Formula, Symmetry, Theory, Result
trigonal Sn2GeBr6, P-31m, rev-vdW-DF2, cell volume (Z = 1) 293.2 Å³
orthorhombic TaNb6Mo, Cmmm, r2SCAN meta-GGA, cell volume 282.7 Å³; number of formula units Z 2; volume per atom 17.67 Å³
cubic CuV2S4, Fd-3m, optB86b-vdW, cell volume 933.0 Å³; number of atoms in the cell 56
rhombohedral ScGaMgO4, R3m, r2SCAN meta-GGA, cell volume (hexagonal axes) 237.0 Å³; number of atoms in the cell 21
monoclinic LaZnAl, C2/m, DFT (PBEsol), cell volume 266.6 Å³; number of formula units Z 4; volume per atom 22.21 Å³
Cu2ZnO4, I41/amd, r2SCAN+D4, cell volume 301.1 Å³; number of atoms in the cell 28
orthorhombic CrB4 (chromium tetraboride), Immm, DFT (PBEsol), cell volume (10 atoms) 72.92 Å³
monoclinic Li2Ca2NdYF12, C2, r2SCAN0, cell volume 459.7 Å³; number of atoms in the cell 36